First-principles data

Lu2Ti2O7 (space group C2/m), holes by r2SCAN + spin-orbit coupling => Seebeck coefficient at 600 K (doping 1e+18 per cm³) 759 μV/K, Seebeck coefficient at 600 K (doping 1e+19 per cm³) 560 μV/K, Seebeck coefficient at 600 K (doping 1e+20 per cm³) 364 μV/K, Seebeck coefficient at 600 K (doping 1e+21 per cm³) 182 μV/K
InGaS3 (space group Cmc2_1), p-type transport by HSE06 + spin-orbit coupling => Seebeck coefficient at 600 K (doping 1e+18 per cm³) 736 μV/K, Seebeck coefficient at 600 K (doping 1e+19 per cm³) 538 μV/K, Seebeck coefficient at 600 K (doping 1e+20 per cm³) 341 μV/K, Seebeck coefficient at 600 K (doping 1e+21 per cm³) 160 μV/K
TiSnO4 (space group Cm), holes by HSE06 + spin-orbit coupling => Seebeck coefficient at 600 K (doping 1e+18 per cm³) 646 μV/K, Seebeck coefficient at 600 K (doping 1e+19 per cm³) 448 μV/K, Seebeck coefficient at 600 K (doping 1e+20 per cm³) 255 μV/K, Seebeck coefficient at 600 K (doping 1e+21 per cm³) 95 μV/K
Sr3B2N4 (space group Pm-3m), p-type transport by HSE06 + spin-orbit coupling => Seebeck coefficient at 600 K (doping 1e+18 per cm³) 660 μV/K, Seebeck coefficient at 600 K (doping 1e+19 per cm³) 462 μV/K, Seebeck coefficient at 600 K (doping 1e+20 per cm³) 268 μV/K, Seebeck coefficient at 600 K (doping 1e+21 per cm³) 101 μV/K
Ca2P2Se6 (space group P2_1/c), electrons in the conduction band by HSE06 + spin-orbit coupling => Seebeck coefficient at 600 K (doping 1e+18 per cm³) -712 μV/K, Seebeck coefficient at 600 K (doping 1e+19 per cm³) -514 μV/K, Seebeck coefficient at 600 K (doping 1e+20 per cm³) -318 μV/K, Seebeck coefficient at 600 K (doping 1e+21 per cm³) -133 μV/K
GaAl(BO3)2 (space group R-3), electrons in the conduction band by HSE06 + spin-orbit coupling => Seebeck coefficient at 600 K (doping 1e+18 per cm³) -612 μV/K, Seebeck coefficient at 600 K (doping 1e+19 per cm³) -414 μV/K, Seebeck coefficient at 600 K (doping 1e+20 per cm³) -221 μV/K, Seebeck coefficient at 600 K (doping 1e+21 per cm³) -66 μV/K
C6H16O4SSn (space group P-1), electrons in the conduction band by HSE06 + spin-orbit coupling => Seebeck coefficient at 600 K (doping 1e+18 per cm³) -567 μV/K, Seebeck coefficient at 600 K (doping 1e+19 per cm³) -369 μV/K, Seebeck coefficient at 600 K (doping 1e+20 per cm³) -182 μV/K, Seebeck coefficient at 600 K (doping 1e+21 per cm³) -37 μV/K
HfTi2O6 (space group C2/m), p-type transport by HSE06 + spin-orbit coupling => Seebeck coefficient at 600 K (doping 1e+18 per cm³) 815 μV/K, Seebeck coefficient at 600 K (doping 1e+19 per cm³) 617 μV/K, Seebeck coefficient at 600 K (doping 1e+20 per cm³) 421 μV/K, Seebeck coefficient at 600 K (doping 1e+21 per cm³) 239 μV/K
CsCeCuS3 (space group Cmcm), p-type transport by HSE06 + spin-orbit coupling => Seebeck coefficient at 600 K (doping 1e+18 per cm³) 685 μV/K, Seebeck coefficient at 600 K (doping 1e+19 per cm³) 487 μV/K, Seebeck coefficient at 600 K (doping 1e+20 per cm³) 293 μV/K, Seebeck coefficient at 600 K (doping 1e+21 per cm³) 131 μV/K
Y3CuGeSe7 (space group P6_3), p-type transport by HSE06 + spin-orbit coupling => Seebeck coefficient at 600 K (doping 1e+18 per cm³) 582 μV/K, Seebeck coefficient at 600 K (doping 1e+19 per cm³) 386 μV/K, Seebeck coefficient at 600 K (doping 1e+20 per cm³) 204 μV/K, Seebeck coefficient at 600 K (doping 1e+21 per cm³) 70 μV/K
Sr5Si2N6 (space group C2/c), holes by HSE06 + spin-orbit coupling => Seebeck coefficient at 600 K (doping 1e+18 per cm³) 651 μV/K, Seebeck coefficient at 600 K (doping 1e+19 per cm³) 453 μV/K, Seebeck coefficient at 600 K (doping 1e+20 per cm³) 259 μV/K, Seebeck coefficient at 600 K (doping 1e+21 per cm³) 95 μV/K
Sr4SnS5 (space group I4), electrons in the conduction band by r2SCAN + spin-orbit coupling => Seebeck coefficient at 600 K (doping 1e+18 per cm³) -609 μV/K, Seebeck coefficient at 600 K (doping 1e+19 per cm³) -412 μV/K, Seebeck coefficient at 600 K (doping 1e+20 per cm³) -227 μV/K, Seebeck coefficient at 600 K (doping 1e+21 per cm³) -102 μV/K
Zr2ON2 (space group P1), p-type transport by r2SCAN + spin-orbit coupling => Seebeck coefficient at 600 K (doping 1e+18 per cm³) 683 μV/K, Seebeck coefficient at 600 K (doping 1e+19 per cm³) 485 μV/K, Seebeck coefficient at 600 K (doping 1e+20 per cm³) 288 μV/K, Seebeck coefficient at 600 K (doping 1e+21 per cm³) 101 μV/K
KH2PO4 (monopotassium phosphate) (space group P-1), p-type transport by HSE06 + spin-orbit coupling (remark: The holes are so heavy that they may hop rather than move in bands, which the calculation assumes) => Seebeck coefficient at 600 K (doping 1e+18 per cm³) 776 μV/K, Seebeck coefficient at 600 K (doping 1e+19 per cm³) 578 μV/K, Seebeck coefficient at 600 K (doping 1e+20 per cm³) 379 μV/K, Seebeck coefficient at 600 K (doping 1e+21 per cm³) 178 μV/K
InSnF3 (space group Cm), p-type transport by r2SCAN + spin-orbit coupling => Seebeck coefficient at 600 K (doping 1e+18 per cm³) 570 μV/K, Seebeck coefficient at 600 K (doping 1e+19 per cm³) 373 μV/K, Seebeck coefficient at 600 K (doping 1e+20 per cm³) 186 μV/K, Seebeck coefficient at 600 K (doping 1e+21 per cm³) 59 μV/K
Mg2Si5N8 (space group Cc), p-type transport by r2SCAN + spin-orbit coupling => Seebeck coefficient at 600 K (doping 1e+18 per cm³) 753 μV/K, Seebeck coefficient at 600 K (doping 1e+19 per cm³) 555 μV/K, Seebeck coefficient at 600 K (doping 1e+20 per cm³) 356 μV/K, Seebeck coefficient at 600 K (doping 1e+21 per cm³) 160 μV/K